Calculated properties

When Co3Fe [Pm-3m] is calculated with LDA, the total magnetic moment per formula unit is 7.07 μB.

We ran r2SCAN on TiFeB2 [Pmn21] (remark: not the ground state) and found that its total spin moment is 1.89 μB per formula unit.

We ran r²SCAN+U on Ni4AmO8 [C2/m] and found that its magnetic moment per formula unit is 9.00 μB.

When PbGeF6 [R-3] is calculated with r²SCAN+rVV10, the magnetic moment is 0.00 μB per formula unit.

We ran PBEsol on Fe5Si [P-3m1] and found that its net magnetic moment is 9.44 μB per formula unit.

When Ba8Sr7Rh(O2)16 [P1] is calculated with r2SCAN (remark: the magnetic order is undecided), the total magnetic moment is 1.00 μB per formula unit.

When ZrIBr [Pnma] is calculated with vdW-DF3-opt2, the magnetic moment is 0.00 μB/formula unit.

We ran r²SCAN+U on RbCoVF6 [C2/c] and found that its net moment is 1.00 μB/formula unit.